First-principles data

TiNbNi [Ima2] | r2SCAN | interband contribution to ε2 at 3 eV: 17 | interband contribution to ε2 at 5 eV: 9.4
La3Al2 [Immm] | r2SCAN | volume per atom: 29 Å3/atom
Zr2V3Co [R-3m] | r2SCAN | elastic modulus c11: 232 GPa | elastic modulus c12: 112 GPa | elastic modulus c13: 140 GPa | elastic modulus c33: 227 GPa | elastic modulus c44: 65.6 GPa | elastic modulus c14: 10.4 GPa
NaAs3O4I2 [Amm2], at 4 GPa | PBEsol | hole effective mass (harmonic mean over directions): 0.540 m_e
TlHg2TcCl8 [P-1] | r²SCAN+rVV10 | E_f: -0.9 eV per atom
Sr3Ir [Cmcm] | r²SCAN+rVV10 | volume per atom: 36 Å3/atom
BaZn2(AsO4)2 [P2_1/c], N-on-O substitution (N_O), site 4e at 0.24 0.08 0.82 | r²SCAN with HSE06 band edges | ZPL (h⁺ capture at q = -1): 2.81 eV | Franck–Condon shift for hole capture at charge -1: 1.11 eV | average phonon energy for hole capture in charge state -1: 58 meV | HR factor S, lower limit (h⁺ capture, charge state -1): 19.2 | ΔEb (classical, nonradiative hole capture, q = -1): 0.65 eV | emission peak energy for radiative hole capture in charge state -1: 1.70 eV
ScTaCo2Sb2 [Pmn2_1] | r2SCAN | magnitude of CQ(Ta): 231 MHz | highest NQR transition frequency for Ta: 47.9 MHz